DFT results

With GGA-PBEsol, we obtain for Fe3Co2PdNi6 (space group No. 6) a mean distance between the palladium site and the 12 closest atoms of 2.537 Å.